Computed values

formula	space group	theory	cell volume (8 atoms) [Å³]
rocksalt yttrium bismuthide	Fm3̄m	DFT (PBEsol)	242.4